Simulation summary

Calculations on face-centered cubic Ru with r²SCAN yield a conventional cell volume of 54.24 Å³ and a number of atoms in the cell of 4.

Calculations on GaIn5N6 in P3m1, #156 with GGA-PBEsol yield a conventional cell volume of 177.8 Å³ and a number of atoms in the cell of 12.

Calculations on Sr2TiFeO6 in Fm-3m, #225 with r²SCAN yield a cell volume (40 atoms) of 454.2 Å³ and a volume per atom of 11.35 Å³.

With rev-vdW-DF2, we obtain for Sn6C in P-31c, #163 a unit cell volume (14 atoms) of 333.7 Å³.

Calculations on Zr2PdSb3 in P-4m2, #115 with rev-vdW-DF2 yield a volume of the unit cell (Z = 1) of 134.3 Å³.

With r²SCAN, we obtain for Cu2Ga2O5 in Pna21 a cell volume V (36 atoms) of 358.9 Å³.

Calculations on DyPd4Si3 in P4/mmm, #123 with r²SCAN yield a conventional cell volume (Z = 1) of 130.2 Å³ and a volume per atom of 16.27 Å³.

Calculations on ScInY2O6 in R3, #146 with GGA-PBEsol yield a unit-cell volume (hexagonal axes, Z = 3) of 392.8 Å³.